[r2SCAN+rVV10] ZrAu (Cmcm), (010) slab: γ_surf = 1.73 J/m²
[r2SCAN+SOC] MgLaAu₄Zn₂ (R3̄m), (101̄0) slab, 3.9 Å film (remark: doubtful: it includes the strain energy of another functional's geometry): γ_surf = 1.02 J/m²
[DFT-r2SCAN] Sc₄HfN₅ (I4/m), (310) slab: γ_surf = 1.47 J/m²
[DFT-r2SCAN] LuIr₃B₂ (P6/mmm), (0001) slab, outermost layer a half-occupied layer of Ir, subsurface LuB₂: γ_surf = 2.34 J/m²
[DFT-r2SCAN] CsSnBi (Cmc2₁), (110) slab: γ_surf = 0.29 J/m²
[DFT-HSE06] PtPd₅GeSi₂ (Amm2), (010) slab, 11.2 Å film (remark: doubtful: it includes the strain energy of another functional's geometry): γ_surf = 1.45 J/m²
[r2SCAN+rVV10] Rh₂In₃ (I4/mmm), (001) slab: γ_surf = 1.00 J/m²
[PET-OMAD-S (machine-learned potential)] Au₅Cu (P4/mmm), (110) slab, 8.1 Å film: γ_surf = 1.28 J/m²
[DFT-r2SCAN] Hf₆InSb (Pm3̄), (221) slab: γ_surf = 1.65 J/m²
[DFT-r2SCAN] Sr₅Si₃ (I4/mcm), (112) slab, outermost layer a half-occupied layer of Sr, subsurface Sr: γ_surf = 0.63 J/m²
[r2SCAN+rVV10] β-TeO₂ (Pbca), (010) slab, outermost layer O, subsurface Te, O and O: γ_surf = 0.41 J/m²
[DFT-r2SCAN] AlSbO4 (I41md), (110) surface, ending in 2 O over AlSb: γ_surf = 1.49 J/m²
[DFT-PBEsol] Ti₈SnO (C222₁), (221) slab: γ_surf = 2.04 J/m²
[DFT-r2SCAN] chalcopyrite MgSiSb₂, (101) slab: γ_surf = 0.62 J/m²
[DFT-r2SCAN] Tm₅Ru₂ (C2/c), (100) slab: γ_surf = 1.18 J/m²
[DFT-r2SCAN] CaB₄ (P4/mbm), (001) slab, outermost layer a half-occupied layer of Ca, subsurface B: γ_surf = 2.31 J/m²